First-principles data

| formula | space group | case | theory | remark | result |
|---|---|---|---|---|---|
| tetragonal Na2RbCsSeTe | No. 99 | - | HSE06 | - | calculated band gap 2.80 eV |
| triclinic CoV3P6O24 | No. 1 | - | r2SCAN+U | - | Vzz(Co) 20.3 ×10²¹ V/m²; (Vxx − Vyy)/Vzz at the Co site 0.01; Co NQCC (absolute value) 206 MHz; highest Co NQR frequency 44.2 MHz |
| hexagonal IrTi3Zr2 | No. 194 | - | r²SCAN | - | formation energy from the elements -0.46 eV per atom |
| tetragonal CrPtO4 | No. 109 | (310) face | r²SCAN | - | surface energy σ 1.56 J m-2 |
| langasite-type ZrGa5La3O14 | - | - | r²SCAN | - | E_hull 4 meV atom⁻¹; cohesive energy 5.98 eV per atom; density 5.82 g/cc |
| amorphous W51Hf39Ni10 | - | - | r²SCAN | a learned potential made the glass; some cells are partly ordered; this method failed its lab check | total thermal conductivity κ_tot at 600 K 9.73 W/m·K |
| orthorhombic C3H7NO4 | No. 33 | - | r2SCAN+rVV10 | - | electron density-of-states effective mass 4.6 m₀; effective density of states in the conduction band at 300 K 2.5e+20 cm⁻³; CB1–CB2 separation 0.00 eV; mh* 16 m₀; mh* (DOS) 19 m₀; Nv at 300 K 2e+21 cm⁻³ |
| monoclinic K2Se2O7 | No. 15 | - | r²SCAN | - | modulus of rigidity 13.3 GPa; Young's modulus E 34.1 GPa; negative ratio of transverse to axial strain 0.28; density 3.20 g/cc; hydrostatic bulk modulus 26.2 GPa; universal anisotropy index A^U 0.65 |
| monoclinic RuGaO4 | No. 14 | - | r²SCAN | - | incompressibility 225 GPa |
| cubic K2TeBr6 | - | - | r2SCAN+rVV10 | - | Pugh's ratio B/G 2.08; longitudinal elastic wave velocity (vl) 2.74 km/s; transverse elastic wave velocity vt 1.48 km/s; average sound velocity 1.65 km/s; T_Debye 153 K; glass limit of κ_lat 0.31 W/m·K |
| trigonal WSeS | No. 164 | point defect V_{W}, at the allowed chemical potentials that minimize its formation energy | r2SCAN+rVV10 with HSE06 band edges | - | defect formation energy ΔHD,q (q = +2, EF = EV) 4.89 eV; defect formation energy ΔHD,q (q = +1, EF = EV) 4.09 eV; defect formation energy ΔHD,q (q = 0, EF = EV) 4.02 eV; defect formation energy ΔHD,q (q = -1, EF = EV) 4.46 eV; defect formation energy ΔHD,q (q = -2, EF = EV) 5.41 eV; defect formation energy ΔHD,q (q = -3, EF = EV) 6.79 eV |
| Mn5NiSi6 | P3 | - | r²SCAN | - | magnetic moment 0.76 μB/atom |
| rhombohedral La6AsO12 | No. 148 | - | r²SCAN | - | μ_0M_s 0.039 T; spin polarization of the density of states at the Fermi level -98 % |
| YPd2Sn | P21/m | - | r²SCAN | - | spectral width of the hyperbolic regime 0.00 eV; average interband ε₂ between 800 and 2500 nm 27 |
| tetragonal Sn2AlNb5 | No. 140 | - | r2SCAN+rVV10 | - | formation energy from the elements -0.31 eV per atom |
| TlDyS2 | R-3m | - | r2SCAN+rVV10 | - | electron density-of-states effective mass 2.6 m₀; effective density of states in the conduction band at 300 K 1e+20 cm⁻³; CB1–CB2 separation 0.08 eV; mh* 0.36 m₀; mh* (DOS) 0.40 m₀; Nv at 300 K 6.4e+18 cm⁻³ |
| NASICON-type BaZr4P6O24 | - | temperature: 300 K | r²SCAN | - | lattice thermal conductivity 1.1 W/m·K; lattice thermal conductivity κ_pure of isotopically pure material 1.1 W/m·K; lattice contribution to the thermal conductivity with 100 nm grains 1.1 W/m·K; thermal diffusivity of the lattice 0.62 mm²/s; heat capacity at constant volume (Cv) 1.83 MJ/(m³ K) |
| cubic PtSrGe | No. 198 | - | HSE06 + spin-orbit coupling | - | intrinsic Seebeck coefficient at 300 K 6 uV/K; intrinsic Seebeck coefficient at 600 K 13 uV/K; intrinsic Seebeck coefficient at 900 K 20 uV/K |
| monoclinic Hf2NiS4 | No. 8 | - | r²SCAN | - | CBM effective mass 0.83 m₀ |
| tetragonal GaHg2CuTe4 | No. 82 | - | r2SCAN+rVV10 | - | elastic constant C11 66.1 GPa; elastic constant C12 42.2 GPa; elastic constant C13 42.0 GPa; elastic constant C33 63.1 GPa; elastic constant C44 26.8 GPa; elastic constant C66 27.2 GPa |
| hexagonal Li2O2 | No. 189 | holes in the valence band | r2SCAN + spin-orbit coupling | - | (PF/τ)_max (300 K) 15 ×10¹⁰ W/(m K² s); (PF/τ)_max (600 K) 39 ×10¹⁰ W/(m K² s); (PF/τ)_max (900 K) 62 ×10¹⁰ W/(m K² s) |
| hexagonal InV4C3 | No. 194 | - | r²SCAN | - | V 3d projected DOS at the Fermi level (states/eV per V atom) 0.73; In 5s projected DOS at the Fermi level (states/eV per In atom) 0.001; In 5p projected DOS at the Fermi level (states/eV per In atom) 0.067; C 2p projected DOS at the Fermi level (states/eV per C atom) 0.028 |
| C9H15GdO12 | Cc | - | r2SCAN+rVV10 | - | C 2p orbital occupancy per atom 2.5; band center ε_2p − E_VBM of occupied C states -4.71 eV; O 2p orbital occupancy per atom 4.9; band center ε_2p − E_VBM of occupied O states -3.48 eV |
| tetragonal Ni9VTi2 | No. 123 | - | r²SCAN | - | intraband plasma frequency 2.55 eV; rms Fermi velocity ⟨v_F²⟩^(1/2) 2.97 ×10⁵ m/s; electrical resistivity times electron MFP 28.2 ×10⁻¹⁶ Ω m²; smallest principal plasma frequency 2.23 eV; maximum plasma frequency 2.70 eV; ρ × λ (best axis) 24.0 ×10⁻¹⁶ Ω m² |
| tetragonal Tl2CsBr2Cl | No. 139 | - | r2SCAN+rVV10 | - | Cs 5p orbital occupancy per atom 6.0; band center ε_5p − E_VBM of occupied Cs states -7.10 eV; Tl 6s orbital occupancy per atom 1.9; band center ε_6s − E_VBM of occupied Tl states -3.72 eV; Tl 6p orbital occupancy per atom 0.8; Br 4p orbital occupancy per atom 5.4 |
| (CH3NH3)2NaRuCl6 | C2/m | - | r2SCAN+rVV10 | - | closest N–H contact distance 1.02 Å; closest C–H contact distance 1.08 Å; closest H–Cl contact distance 2.30 Å; closest Ru–Cl contact distance 2.37 Å; closest Na–Cl contact distance 2.75 Å |
| triclinic C12H11N5O6S | No. 2 | - | r2SCAN+rVV10 | - | energy separation between the two highest valence bands 0.10 eV |
| monoclinic CrLaSbO6 | No. 9 | - | r2SCAN+U and HSE06 | signs depend on the cell's orientation | piezo constant e31 -0.06 C m⁻²; piezo constant e32 0.04 C m⁻²; piezo constant e33 -0.03 C m⁻²; piezo constant e35 -0.28 C m⁻² |
| orthorhombic Sc2S3 | No. 70 | point defect V_{S}, on the 16e position, fractional coordinates 0.37, 0.12, 0.12 | r2SCAN with HSE06 band edges | further charges may be stable | (+/2+) charge transition level above the VBM 1.91 eV; (+/2+) charge transition level below the CBM 0.08 eV; (0/+) charge transition level above the VBM 1.97 eV; (0/+) charge transition level below the CBM 0.02 eV |
| Si4O7Te | P-62c | - | r²SCAN | - | density 2.39 g/cc; formation energy with respect to competing phases 55 meV atom⁻¹; cohesive energy 6.00 eV per atom |
| Lu2WO6 | P212121 | interstitial H | r2SCAN with HSE06 band edges | - | 0–0 transition energy for hole capture starting from charge state 0 4.02 eV; structural relaxation energy after a defect of charge 0 captures a hole 0.90 eV; average vibrational quantum for hole capture by a center of charge 0 78 meV; lower limit on the Huang–Rhys factor for hole capture by a center of charge 0 11.5; classical activation energy for non-radiative capture of a hole by the defect with charge 0 2.69 eV; PL band maximum ħω_max for radiative capture of a VBM hole in charge state 0 3.12 eV |
| triclinic CrZnSiO5 | No. 2 | - | r2SCAN+U | - | elastic constant C44 101 GPa; elastic constant C55 82.2 GPa; elastic constant C66 60.8 GPa; elastic constant C14 7.0 GPa; elastic constant C15 -19.7 GPa; elastic constant C16 -59.1 GPa |